r²SCAN+U gives a statistically disordered mixed crystal of VxSn1−xO2 (x = 0.125) (Cmmm, no. 65) (remark: The cell didn't keep the structure that is given, since the atoms of one kind of site moved 0.13 Å together, so its values are those of a distorted form) a mean absolute spin magnetic moment within V atomic spheres of 0.81 μB.

r²SCAN predicts that a statistically disordered mixed crystal of (GaxAg1−x)2O3 (x = 0.75) (C2/m, no. 12) (remark: The cell didn't keep the structure that is given, since its atoms moved up to 0.9 Å from their sites, so its values are those of a distorted form) has a mean absolute spin magnetic moment within Ag atomic spheres of 0.11 μB.